Calculated properties

Within the Boltzmann equation for a metal (r2SCAN, scaled by Ziman's formula, with PBEsol's spin-orbit correction), In4As3Te (I-42m) is found to have a phonon-limited resistivity at 77 K by Ziman's formula in r2SCAN, with any correction for spin-orbit coupling of 8.85 μΩ cm.
BrI2K7O2 (#139) was studied in r2SCAN+rVV10, where its electrons per atom (filled shells, Br 4p) equals 5.7 and its band centre from the valence band top (filled shells, Br 4p) equals -4.20 eV.
F6Sr2V (#14) was studied in r2SCAN+U, where its bulk over shear modulus equals 1.94, its longitudinal sound speed equals 4.07 km/s, its transverse sound speed equals 2.25 km/s, its mean sound speed equals 2.50 km/s, its Debye temperature equals 302 K and its minimum lattice thermal conductivity equals 0.78 W/(m K).
A neutral tungsten monovacancy (V(W)) in Bi2O9W2 (#60) (W-rich) was studied in r2SCAN meta-GGA, where its change of net moment equals 0.0 μB.
Within r2SCAN meta-GGA, a (101)-oriented surface of CaGe2Zn2 (#139) (outermost layer a half-occupied layer of Ca, subsurface Zn) is found to have a work function of 3.0 eV.
CuMg4O5 (#139) was studied in r2SCAN, for the best-conducting or the mean polarisation, where its energy of the lowest plasmon for the best-conducting or the mean polarisation equals 1.66 eV.
Within r2SCAN+rVV10, Ba2Ca2P2S (#139) is found to have an energy above hull of 208 meV/atom, a cohesive energy of 4.18 eV/atom and a density of 3.45 g/cm³.
MnNi2 (#11) was studied in r2SCAN meta-GGA (remark: doubtful: the cell isn't fully relaxed), where its energy of formation equals -0.1 eV per atom.